Simulation summary

monoclinic CaZnSi2O6 in C2/c / DFT (r2SCAN) / energy above the ground-state hull: 33 meV atom⁻¹ / atomisation energy per atom: 5.84 eV atom⁻¹ / volumetric mass density: 3.44 g/cm^3
monoclinic CsNiAsF6 in C2 / r2SCAN+U / energy above the ground-state hull: 124 meV atom⁻¹ / volumetric mass density: 3.87 g/cm^3
monoclinic Bi2HgO4 in C2/m / r2SCAN+rVV10 / energy above the ground-state hull: 12 meV atom⁻¹ / atomisation energy per atom: 3.54 eV atom⁻¹ / volumetric mass density: 9.88 g/cm^3 / energy of formation including the spin-orbit interaction: -0.955 eV atom⁻¹
rhombohedral Lu2CI2 in R-3m / r2SCAN+rVV10 / energy above the ground-state hull: 0.0 meV atom⁻¹ / atomisation energy per atom: 5.13 eV atom⁻¹ / volumetric mass density: 8.11 g/cm^3 / energy of formation including the spin-orbit interaction: -1.159 eV atom⁻¹